Simulation summary

## FeTaN2 (P-6m2)
DFT-PBE results
remark: another spin order may be lower
total magnetic moment: 3.01 μB/formula unit

## monoclinic tricobalt tetraselenide
DFT-PBE results
total magnetic moment: 1.31 μB/formula unit

## Li2NiMnTi2O8 (C2/m)
r2SCAN+U results
total magnetic moment: 0.00 μB/formula unit

## Li2Zn2O3 (C2/m)
DFT (r2SCAN) results
total magnetic moment: 0.00 μB/formula unit